Computed values

Formula; Symmetry; Functional; Result
HfZrRhZn; No. 99; DFT (r2SCAN); Fermi-level density of states 0.57 per eV per atom
Zr2InN; No. 166; hybrid DFT (HSE06); "electronic density of states near the Fermi level (within about 0.2 eV) 0.356 states/eV per atom; avg. Fermi velocity vF 4.539 10⁵ m/s"